Calculations on trigonal AlIn₃Sc₂N₆ (space group P3m1) with PET-MAD-S 1.6 (machine-learned potential) yield a ΔHf of -0.89 eV/atom.
Calculations on a strontium chloride (111) (Fm3̄m)/potassium bismuth sulfide (101̄4) (R3̄m) heterostructure, coincidence cell 2 with r2SCAN+rVV10 with HSE06 band edges yield a band offset VBM(SrCl₂) − VBM(KBiS₂) of -2.53 eV and a band offset CBM(SrCl₂) − CBM(KBiS₂) of 2.42 eV.
Calculations on orthorhombic PaNiRbSe₃ (space group Cmcm) with r2SCAN+rVV10 yield an occupied Pa 5f band centre relative to the VBM of -1.67 eV, a Se 4p electron count per atom (filled states) of 4.5 and an occupied Se 4p band centre relative to the VBM of -3.53 eV.
Experimentally, CuAlSe2 (I-42d) has an electronic permittivity of 6.3 (298 K, from refractive index squared) and a refractive index of 2.6 (chalcopyrite). Calculations on chalcopyrite copper aluminum diselenide (space group I4̄2d) with HSE yield an optical dielectric constant of 6.34, a n of 2.52, a birefringence of 0.007, a sub-bandgap reflectance of 0.186 and a high-frequency polarizability α∞ of 13.2 Å³ per formula unit.
Calculations on orthorhombic ordered Cs₂MgPbAs₁.₅P₀.₅ (space group Fmm2) (same cell size and shape as Cs₄Mg₂Cd₂As₃P) with HSE yield a calculated E_gap of 0.00 eV.
With r2SCAN+rVV10, we obtain for monoclinic C₆H₆AgNO₂ (space group P2₁/c) a hole effective mass along b of 2.4 mₑ, a m*h (30° off [101̄]) of 5.3 mₑ and a m*h (28° off [101]) of 9.9 mₑ.
With r²SCAN, we obtain for orthorhombic Nb₂LaO₆Cl (space group Pnma) a Bader volume averaged over La sites of 19.0 Å³, a Bader volume averaged over Nb sites of 9.2 Å³, a Bader volume averaged over O sites of 14.0 Å³ and a Bader volume averaged over Cl sites of 28.8 Å³.
Calculations on a pair made of a missing Al atom and a H interstitial defect (V_Al–Hᵢ) in zinc-blende aluminum arsenide (space group F4̄3m) with HSE (remark: v_Al–H_i can rearrange into a lower defect; v_Al(+1) can rearrange into a lower defect; v_Al can rearrange into a lower defect) yield an association energy (> 0 is attractive) for EF at the VBM of 1.25 eV.